| Crystal | Symmetry | Theory | Film's extinction coefficient k at 532 nm | Film's refractive index n at 532 nm |
|---|---|---|---|---|
| NbNaN2 | R-3m | r2SCAN with the gap of HSE06, with independent particles | 0.60 | 3.73 |